| Formula | Symmetry | Theory | Result |
|---|---|---|---|
| In4GaS6 | Cc | r2SCAN+rVV10 | hull distance 108 meV atom⁻¹; cohesive energy 3.56 eV atom⁻¹; Fermi-level density of states 0.14 per eV per atom; unrenormalized Sommerfeld coefficient γ_0 3.6 mJ/(mol K²); density 4.30 g/cm³ |
| La2PdIn2 | C2/m | r²SCAN | hull distance 84 meV atom⁻¹; cohesive energy 4.07 eV atom⁻¹; Fermi-level density of states 0.66 per eV per atom; unrenormalized Sommerfeld coefficient γ_0 7.80 mJ/(mol K²); density 7.03 g/cm³ |
| Ba2SrSeO6 | Fm-3m | r²SCAN | heat capacity C_v at 50 K 51 J/(mol K); heat capacity C_v at 100 K 103 J/(mol K); heat capacity C_v at 200 K 165 J/(mol K); heat capacity C_v at 298 K 199 J/(mol K); heat capacity C_v at 600 K 234 J/(mol K); heat capacity C_v at 1000 K 244 J/(mol K) |
| NH4TcO4 | I41/a | r2SCAN+rVV10 | phonon entropy S_ph(50 K) 23 J/(mol K); phonon entropy S_ph(100 K) 58 J/(mol K); phonon entropy S_ph(200 K) 123 J/(mol K); phonon entropy S_ph(298 K) 172 J/(mol K); phonon entropy S_ph(600 K) 281 J/(mol K); phonon entropy S_ph(1000 K) 378 J/(mol K) |